According to r2SCAN, Y3CuGa2 (Pnma) has a net moment of 0.81 μB/formula unit.
At the r2SCAN+D4 level, orpiment (As2S3) shows a total spin moment per formula unit of 0.00 μB.
According to LDA, Cr3Ni2 (P4/mmm, no. 123) (remark: doubtful: it relaxed to a cell whose proportions differ from the given one's by over 8%) has a net magnetic moment of 0.36 μB per formula unit.
At the PBEsol+SOC level, Pu2Ni2Sn (P4/mbm) (remark: not the ground state) shows a magnetic moment per formula unit of 9.13 μB.